MnCs2H9 (space group P63/mmc)
functional: r²SCAN
average energy required to remove all H2: 0.44 eV per molecule
theoretical gravimetric H2 release capacity: 2.75 %